tetragonal Ti3Fe2Pd intermetallic (P4/mmm) by PET-OMat-S (machine-learned potential) -> conventional cell volume (6 atoms) 83.25 Å³
tetragonal NiCuAl intermetallic (I4mm) by MACE-MPA-0 (machine-learned potential) -> conventional cell volume 72.42 Å³, number of formula units Z 2
monoclinic indium aluminum nitride InAl4N5 (P2_1) by r2SCAN+rVV10 -> conventional cell volume 224.6 Å³, number of atoms in the cell 20, volume per atom 11.23 Å³
tetragonal CuGeSeTe (P4/mmm) by r2SCAN meta-GGA -> conventional cell volume 84.65 Å³, number of atoms in the cell 4
rhombohedral GeSb2SeTe3 (R3m) by rev-vdW-DF2 -> conventional cell volume (hexagonal axes, 21 atoms) 606.4 Å³, volume per atom 28.87 Å³
tetragonal MgAu2Al intermetallic (I4/mmm) by EAM (force field) (remark: doubtful: it relaxed to a cell whose proportions differ from the given one's by over 8%) -> conventional cell volume 145.2 Å³, number of atoms in the cell 8, volume per atom 18.16 Å³
hexagonal titanium aluminum cadmium phosphide Ti6AlCdP (P-62c) by r2SCAN meta-GGA -> conventional cell volume 301.9 Å³, number of atoms in the cell 18
monoclinic La4SnAsTe2 (P2/m) by DFT (PBEsol) -> conventional cell volume (Z = 1) 256.9 Å³
tetragonal Nb2PtAu intermetallic (I4/mmm) by N12 -> conventional cell volume 132.0 Å³, number of formula units Z 2
orthorhombic Nb11Ta intermetallic (Cmmm) by HSE12s -> conventional cell volume (24 atoms) 428.4 Å³, volume per atom 17.85 Å³
rhombohedral Mg2IrCu3 intermetallic (R-3m) by mBEEF -> conventional cell volume (hexagonal axes, 18 atoms) 256.1 Å³
cristobalite-type BPO4 by r2SCAN meta-GGA -> conventional cell volume 126.3 Å³, number of atoms in the cell 12
Sr12Au5In (Immm) by r2SCAN meta-GGA -> conventional cell volume 1313 Å³, number of formula units Z 2
Ce3TiSb5 (P63/mcm) by r2SCAN+rVV10 -> conventional cell volume (18 atoms) 478.6 Å³, volume per atom 26.59 Å³
monoclinic aluminum sulfide Al2S3 (Cc) by DFT (PBEsol) -> conventional cell volume (20 atoms) 425.2 Å³
monoclinic Ca4MgCdP2As2 (Cm) by PET-MAD-S 1.6 (machine-learned potential) -> conventional cell volume 489.8 Å³, number of formula units Z 2, volume per atom 24.49 Å³